Calculated properties

Calculations on Ba3In2F12 in P4/mbm with r²SCAN yield a K/μ of 2.40, a longitudinal speed of sound of 4.27 km/s, a S-wave velocity V_S of 2.21 km/s, a mean sound speed of 2.47 km/s, a Debye temperature T_D of 298 K and a κ_min of 0.79 W m⁻¹ K⁻¹. Calculations on As2CaSr2 in P-3m1 with r2SCAN+rVV10 yield a K/μ of 2.41, a longitudinal speed of sound of 4.01 km/s, a S-wave velocity V_S of 2.07 km/s, a mean sound speed of 2.32 km/s, a Debye temperature T_D of 221 K and a κ_min of 0.46 W m⁻¹ K⁻¹. Calculations on Ba3Bi2O in Cmcm with r2SCAN+rVV10 (remark: metallic, and in good metals electrons carry most of the heat) yield a K/μ of 1.76, a longitudinal speed of sound of 2.95 km/s, a S-wave velocity V_S of 1.68 km/s, a mean sound speed of 1.86 km/s, a Debye temperature T_D of 169 K and a κ_min of 0.33 W m⁻¹ K⁻¹. Calculations on Br5CsSn2 in I4/mcm with r2SCAN+rVV10 yield a K/μ of 1.56, a longitudinal speed of sound of 2.39 km/s, a S-wave velocity V_S of 1.40 km/s, a mean sound speed of 1.55 km/s, a Debye temperature T_D of 143 K and a κ_min of 0.28 W m⁻¹ K⁻¹. Calculations on CuO5Pd2 in C2/c with r²SCAN yield a K/μ of 2.65, a longitudinal speed of sound of 6.39 km/s, a S-wave velocity V_S of 3.20 km/s, a mean sound speed of 3.59 km/s, a Debye temperature T_D of 486 K and a κ_min of 1.5 W m⁻¹ K⁻¹. With r²SCAN, we obtain for B4Co3Cr3 in Amm2 (remark: metallic, and in good metals electrons carry most of the heat) a K/μ of 1.45, a longitudinal speed of sound of 7.72 km/s, a S-wave velocity V_S of 4.63 km/s, a mean sound speed of 5.12 km/s, a Debye temperature T_D of 740 K and a κ_min of 2.2 W m⁻¹ K⁻¹. Calculations on Ba3Bi2O8 in R-3m with r²SCAN yield a K/μ of 3.27, a longitudinal speed of sound of 3.79 km/s, a S-wave velocity V_S of 1.77 km/s, a mean sound speed of 1.99 km/s, a Debye temperature T_D of 223 K and a κ_min of 0.58 W m⁻¹ K⁻¹. With r²SCAN, we obtain for Al9BaCa2 in R-3m (remark: metallic, and in good metals electrons carry most of the heat) a K/μ of 1.73, a longitudinal speed of sound of 5.95 km/s, a S-wave velocity V_S of 3.40 km/s, a mean sound speed of 3.77 km/s, a Debye temperature T_D of 405 K and a κ_min of 0.92 W m⁻¹ K⁻¹.